{"compound": "Pt12CuIn3", "space_group": "P4/mmm", "method": "r²SCAN", "mean Bader basin volume (Pt) [Å³]": 17.0, "mean Bader basin volume (Cu) [Å³]": 10.1, "mean Bader basin volume (In) [Å³]": 12.6}
{"compound": "Ba2Sr2Ag3", "space_group": "C2/m", "method": "r²SCAN", "mean Bader basin volume (Ba) [Å³]": 37.4, "mean Bader basin volume (Sr) [Å³]": 35.3, "mean Bader basin volume (Ag) [Å³]": 48.0}
{"compound": "GaZn₉Ag₂", "space_group": "P4/mmm, #123", "method": "r²SCAN", "mean Bader basin volume (Ag) [Å³]": 17.9, "mean Bader basin volume (Zn) [Å³]": 14.1, "mean Bader basin volume (Ga) [Å³]": 16.4}
{"compound": "Rh₄GeAs₃", "space_group": "Pm, #6", "method": "r²SCAN", "mean Bader basin volume (Rh) [Å³]": 15.6, "mean Bader basin volume (Ge) [Å³]": 14.0, "mean Bader basin volume (As) [Å³]": 15.7}
{"compound": "Zn₆Pt₃La₂", "space_group": "P-62m, #189", "method": "r²SCAN", "mean Bader basin volume (La) [Å³]": 20.9, "mean Bader basin volume (Pt) [Å³]": 25.4, "mean Bader basin volume (Zn) [Å³]": 15.3}
{"compound": "CH₅B₉Br₅Cs", "space_group": "P4/nmm, #129", "method": "r2SCAN+rVV10", "mean Bader basin volume (Cs) [Å³]": 39.5, "mean Bader basin volume (B) [Å³]": 6.1, "mean Bader basin volume (C) [Å³]": 14.5, "mean Bader basin volume (H) [Å³]": 10.9, "mean Bader basin volume (Br) [Å³]": 38.2}
{"compound": "GaCu₂LaSi", "space_group": "P4/nmm, #129", "method": "r²SCAN", "mean Bader basin volume (La) [Å³]": 21.0, "mean Bader basin volume (Cu) [Å³]": 15.5, "mean Bader basin volume (Ga) [Å³]": 17.7, "mean Bader basin volume (Si) [Å³]": 18.4}
{"compound": "NiAu5Ga4", "space_group": "C2/m", "method": "r²SCAN", "mean Bader basin volume (Ni) [Å³]": 13.6, "mean Bader basin volume (Au) [Å³]": 21.2, "mean Bader basin volume (Ga) [Å³]": 13.7}
{"compound": "AuCu₃Ca₂As₄", "space_group": "P-4m2, #115", "method": "r²SCAN", "mean Bader basin volume (Ca) [Å³]": 13.9, "mean Bader basin volume (Cu) [Å³]": 14.4, "mean Bader basin volume (Au) [Å³]": 22.4, "mean Bader basin volume (As) [Å³]": 22.7}
{"compound": "Ag2SnGeBr6", "space_group": "R3", "method": "r2SCAN+rVV10", "mean Bader basin volume (Ag) [Å³]": 20.7, "mean Bader basin volume (Sn) [Å³]": 25.0, "mean Bader basin volume (Ge) [Å³]": 19.4, "mean Bader basin volume (Br) [Å³]": 35.5}
{"compound": "SnIn₄Co₂Hf₄", "space_group": "P2/m, #10", "method": "r²SCAN", "mean Bader basin volume (Hf) [Å³]": 15.7, "mean Bader basin volume (Co) [Å³]": 16.6, "mean Bader basin volume (In) [Å³]": 24.1, "mean Bader basin volume (Sn) [Å³]": 26.0}
{"compound": "Pt₆BBi₂", "space_group": "C2/m, #12", "method": "r²SCAN", "mean Bader basin volume (Pt) [Å³]": 18.3, "mean Bader basin volume (B) [Å³]": 6.3, "mean Bader basin volume (Bi) [Å³]": 18.6}
{"compound": "RhCuSr₃O₆", "space_group": "C2/c, #15", "method": "r²SCAN", "mean Bader basin volume (Sr) [Å³]": 16.0, "mean Bader basin volume (Cu) [Å³]": 11.5, "mean Bader basin volume (Rh) [Å³]": 10.6, "mean Bader basin volume (O) [Å³]": 13.3}
{"compound": "CsSbS₂O₈", "space_group": "P2₁2₁2₁, #19", "method": "r²SCAN", "mean Bader basin volume (Cs) [Å³]": 35.7, "mean Bader basin volume (Sb) [Å³]": 17.8, "mean Bader basin volume (S) [Å³]": 3.6, "mean Bader basin volume (O) [Å³]": 15.9}
{"compound": "Al₂AuFe", "space_group": "P4/mmm, #123", "method": "r²SCAN", "mean Bader basin volume (Fe) [Å³]": 16.3, "mean Bader basin volume (Au) [Å³]": 25.4, "mean Bader basin volume (Al) [Å³]": 7.6}
{"compound": "EuTiO3", "space_group": "I4/mcm", "method": "r²SCAN", "mean Bader basin volume (Eu) [Å³]": 16.2, "mean Bader basin volume (Ti) [Å³]": 6.8, "mean Bader basin volume (O) [Å³]": 12.0}
{"compound": "Ru₅NbTa₆", "space_group": "Immm, #71", "method": "r²SCAN", "mean Bader basin volume (Ta) [Å³]": 14.1, "mean Bader basin volume (Nb) [Å³]": 15.3, "mean Bader basin volume (Ru) [Å³]": 18.4}
{"compound": "NiAg₃Br₈", "space_group": "C2/m, #12", "method": "r2SCAN+U+rVV10", "mean Bader basin volume (Ag) [Å³]": 18.0, "mean Bader basin volume (Ni) [Å³]": 11.3, "mean Bader basin volume (Br) [Å³]": 31.4}
{"compound": "OsSeS", "space_group": "P2₁/c, #14", "method": "r²SCAN", "mean Bader basin volume (Os) [Å³]": 16.0, "mean Bader basin volume (Se) [Å³]": 18.5, "mean Bader basin volume (S) [Å³]": 16.6}
{"compound": "alpha-bismuth monoiodide", "space_group": "C2/m, #12", "method": "r2SCAN+rVV10", "mean Bader basin volume (Bi) [Å³]": 33.8, "mean Bader basin volume (I) [Å³]": 46.7}
{"compound": "Ir₄LaSrGe₄", "space_group": "P4/mmm, #123", "method": "r²SCAN", "mean Bader basin volume (Sr) [Å³]": 17.4, "mean Bader basin volume (La) [Å³]": 20.6, "mean Bader basin volume (Ir) [Å³]": 21.1, "mean Bader basin volume (Ge) [Å³]": 16.4}
{"compound": "La8RuSn2", "space_group": "C2/m", "method": "r²SCAN", "mean Bader basin volume (La) [Å³]": 28.8, "mean Bader basin volume (Ru) [Å³]": 31.7, "mean Bader basin volume (Sn) [Å³]": 42.0}
{"compound": "Ga₃Ir₂Rh", "space_group": "P4/mmm, #123", "method": "r²SCAN", "mean Bader basin volume (Rh) [Å³]": 16.0, "mean Bader basin volume (Ir) [Å³]": 18.1, "mean Bader basin volume (Ga) [Å³]": 10.1}
{"compound": "CuPtCoTi", "space_group": "Pmmm, #47", "method": "r²SCAN", "mean Bader basin volume (Ti) [Å³]": 9.0, "mean Bader basin volume (Co) [Å³]": 12.5, "mean Bader basin volume (Pt) [Å³]": 19.1, "mean Bader basin volume (Cu) [Å³]": 11.5}
{"compound": "Pt₄Pd₃Rh", "space_group": "Immm, #71", "method": "r²SCAN", "mean Bader basin volume (Rh) [Å³]": 14.1, "mean Bader basin volume (Pd) [Å³]": 14.3, "mean Bader basin volume (Pt) [Å³]": 16.0}
{"compound": "Na6MnI2Br6", "space_group": "Fm-3m", "method": "r2SCAN+U+rVV10", "mean Bader basin volume (Na) [Å³]": 9.8, "mean Bader basin volume (Mn) [Å³]": 12.7, "mean Bader basin volume (I) [Å³]": 51.0, "mean Bader basin volume (Br) [Å³]": 42.4}
{"compound": "Y4PdZn3", "space_group": "P4/mmm", "method": "r²SCAN", "mean Bader basin volume (Y) [Å³]": 17.1, "mean Bader basin volume (Pd) [Å³]": 28.7, "mean Bader basin volume (Zn) [Å³]": 27.1}
{"compound": "V₅Sr₃S₁₁", "space_group": "C2/c, #15", "method": "r²SCAN", "mean Bader basin volume (Sr) [Å³]": 19.7, "mean Bader basin volume (V) [Å³]": 9.2, "mean Bader basin volume (S) [Å³]": 25.6}
{"compound": "Cs8Au3HBr4", "space_group": "R-3m", "method": "r2SCAN+rVV10", "mean Bader basin volume (Cs) [Å³]": 41.2, "mean Bader basin volume (Au) [Å³]": 50.0, "mean Bader basin volume (H) [Å³]": 28.0, "mean Bader basin volume (Br) [Å³]": 48.2}
{"compound": "Ga₂IrRhY₂", "space_group": "Pmc2₁, #26", "method": "r²SCAN", "mean Bader basin volume (Y) [Å³]": 15.3, "mean Bader basin volume (Rh) [Å³]": 23.6, "mean Bader basin volume (Ir) [Å³]": 26.4, "mean Bader basin volume (Ga) [Å³]": 16.7}
{"compound": "Ta₃Ti₃N", "space_group": "Fd-3m, #227", "method": "r²SCAN", "mean Bader basin volume (Ti) [Å³]": 11.5, "mean Bader basin volume (Ta) [Å³]": 20.6, "mean Bader basin volume (N) [Å³]": 13.1}
{"compound": "ReBa₂KN₄", "space_group": "P2₁, #4", "method": "r²SCAN", "mean Bader basin volume (K) [Å³]": 19.3, "mean Bader basin volume (Ba) [Å³]": 26.2, "mean Bader basin volume (Re) [Å³]": 13.3, "mean Bader basin volume (N) [Å³]": 18.7}